DFT results

With r2SCAN with HSE06 band edges, we obtain for Li on Mg's site in corundum-type Mg4Ta2O9 in P-3c1 (site 4d at 1/3 2/3 0.31) a spectral width of the emission at room temperature (e⁻ capture, initial q = 0) of 0.79 eV.
Calculations on the S vacancy in chalcopyrite AgGaS2 in I-42d with DD-RSH-CAM yield a FWHM at room temperature of the luminescence from hole capture by a centre of charge -1 of 0.34 eV.
Calculations on Mg substituting for Cu in Rb2CuTaSe4 in Fddd with r2SCAN+rVV10 with HSE06 band edges yield a FWHM at room temperature of the luminescence from hole capture by a centre of charge 0 of 0.24 eV.
With HSE06, we obtain for an As antisite on the Ga site in luzonite Ga0.75Al0.25As (remark: further charges may be stable) a FWHM at room temperature of the luminescence from hole capture by a centre of charge 0 of 0.20 eV.
Calculations on Ti substituting for Nb in zeta-Nb2O5 with r2SCAN with HSE06 band edges yield a spectral width of the emission at room temperature (e⁻ capture, initial q = 0) of 0.63 eV.
With r2SCAN with HSE06 band edges, we obtain for K on Ba's site in Ba2TmNbO6 in Fm-3m a spectral width of the emission at room temperature (e⁻ capture, initial q = 0) of 0.69 eV.
Calculations on N substituting for O in BaBiSbO6 in P-31c with r2SCAN with HSE06 band edges yield a FWHM at room temperature of the luminescence from hole capture by a centre of charge -1 of 0.49 eV.
Calculations on Cl on S's site in NaS2 in I-42d (site 16e at 0.03 0.25 0.3) with r2SCAN with HSE06 band edges (remark: further charges may be stable) yield a spectral width of the emission at room temperature (e⁻ capture, initial q = 0) of 0.40 eV.
With r2SCAN with HSE06 band edges, we obtain for Li substituting for Mg in MgMoO4·H2O in P-1 a spectral width of the emission at room temperature (e⁻ capture, initial q = 0) of 1.16 eV.
Calculations on Pr substituting for Sn in SnPO3F in P21/c with r2SCAN+rVV10 with HSE06 band edges yield a FWHM at room temperature of the luminescence from hole capture by a centre of charge 0 of 0.68 eV.
Calculations on Zr substituting for Y in cubic pyrochlore Y2Ge2O7 with r2SCAN with HSE06 band edges (remark: further charges may be stable) yield a FWHM at room temperature of the luminescence from hole capture by a centre of charge 0 of 0.64 eV.
With r2SCAN with HSE06 band edges, we obtain for F substituting for S in arsenopyrite (FeAsS) a spectral width of the emission at room temperature (e⁻ capture, initial q = +1) of 0.25 eV.
With HSE06, we obtain for Cr substituting for Si in orthorhombic SiSe2 in Ibam a spectral width of the emission at room temperature (e⁻ capture, initial q = 0) of 0.34 eV.
Calculations on the Ca vacancy in β-CaB4O7 with r2SCAN with HSE06 band edges yield a spectral width of the emission at room temperature (e⁻ capture, initial q = -1) of 1.01 eV.
Calculations on Sb on Ge's site in Bi4Ge3O12 in I-43d with r2SCAN with HSE06 band edges yield a spectral width of the emission at room temperature (e⁻ capture, initial q = 0) of 0.76 eV.
Calculations on Cl on O's site in HfTi3O8 in P-1 (site 2i at 0.42 0.63 0.65) with r2SCAN with HSE06 band edges (remark: further charges may be stable) yield a FWHM at room temperature of the luminescence from hole capture by a centre of charge 0 of 0.51 eV.